| Formula | Symmetry | Theory | Result |
|---|---|---|---|
| ordered MgS0.2Te0.8 | I-4m2, No. 119 | DFT (PBEsol) | volume of the conventional unit cell (20 atoms) 616.4 Å³; volume per atom 30.82 Å³ |
| Mo2VTaS6Se2 | Pm, No. 6 | rev-vdW-DF2 | volume of the unit cell 221.8 Å³; number of formula units Z 1 |
| Zn4TiZr | Pmmm, No. 47 | DFT (PBEsol) | unit cell volume 93.54 Å³; number of formula units Z 1 |
| Ge3Sb2Se3Te3 | C2/m | DFT-LDA | unit cell volume (22 atoms) 573.6 Å³; volume per atom 26.07 Å³ |
| PdCoIr2Si8 | R-3m, No. 166 | DFT (PBE) | cell volume (hexagonal axes, Z = 3) 542.6 Å³ |
| Ge2Sb2STe4 | Cm, No. 8 | PET-OMAD-S (machine-learned potential) | conventional cell volume 518.7 Å³; number of formula units Z 2 |
| BiSbSeTe2 | R3m | PBE+D3(BJ) | unit cell volume (hexagonal axes, 15 atoms) 460.3 Å³; volume per atom 30.69 Å³ |
| PdTi2B2 | Cmmm, No. 65 | DFT (PBEsol) | cell volume (10 atoms) 111.0 Å³ |
| C16H11ClO | P1, No. 1 | r²SCAN+D3(BJ)-ATM | unit-cell volume 291.3 Å³; number of formula units Z 1; volume per atom 10.04 Å³ |
| ZnTe (zinc telluride) | F-43m, No. 216 | PET-OMAD-S (machine-learned potential) | volume of the unit cell (8 atoms) 224.1 Å³ |
| ordered Cs0.5Na0.5F | R-3m, No. 166 | PBE+D4 | unit-cell volume (hexagonal axes, 12 atoms) 242.1 Å³ |
| CaSF6 | C2/m, No. 12 | DFT (r2SCAN) | volume of the unit cell 245.4 Å³; number of atoms in the cell 16; volume per atom 15.34 Å³ |
| haydeeite (Cu3MgO6H6Cl2) | - | r²SCAN+rVV10 | volume of the conventional unit cell (Z = 1) 190.1 Å³ |
| SrSiN2 | P21/c, No. 14 | DFT (PBE) | cell volume V (16 atoms) 226.1 Å³ |
| KYbSe2 (potassium ytterbium diselenide) | P63/mmc, No. 194 | hybrid DFT (HSE06) | unit cell volume 224.8 Å³; number of atoms in the cell 8; volume per atom 28.11 Å³ |
| GeAsSe | Pnna | r²SCAN+D3(BJ) | volume of the unit cell (Z = 8) 616.3 Å³ |